Hf4InSnC2 (P-6m2) by DFT-r2SCAN → ⟨V_Bader⟩(Hf) 14.0 Å^3, ⟨V_Bader⟩(In) 27.7 Å^3, ⟨V_Bader⟩(Sn) 27.5 Å^3, ⟨V_Bader⟩(C) 14.2 Å^3
La2InGaO6 (P21/c) by DFT-r2SCAN → ⟨V_Bader⟩(La) 17.8 Å^3, ⟨V_Bader⟩(In) 11.0 Å^3, ⟨V_Bader⟩(Ga) 6.9 Å^3, ⟨V_Bader⟩(O) 12.7 Å^3
LaFeAl5 (P4/mmm, tetragonal) by DFT-r2SCAN → ⟨V_Bader⟩(La) 21.7 Å^3, ⟨V_Bader⟩(Fe) 27.3 Å^3, ⟨V_Bader⟩(Al) 16.8 Å^3
silver gallium sulfide (Pmn21, orthorhombic) by DFT-r2SCAN → ⟨V_Bader⟩(Ag) 21.8 Å^3, ⟨V_Bader⟩(Ga) 13.2 Å^3, ⟨V_Bader⟩(S) 26.2 Å^3